First-principles data

Calculations on CaZn2 in P63/mmc with r²SCAN yield a lattice vibrational entropy at 50 K of 12.9 J/(mol K), a lattice vibrational entropy at 100 K of 42.6 J/(mol K), a lattice vibrational entropy at 200 K of 86.7 J/(mol K), a lattice vibrational entropy at 298 K of 115.2 J/(mol K), a lattice vibrational entropy at 600 K of 166.5 J/(mol K) and a lattice vibrational entropy at 1000 K of 204.3 J/(mol K). Experiment gives CaZn2 (Imma) a standard entropy of 101.7 J/(mol K) (298 K).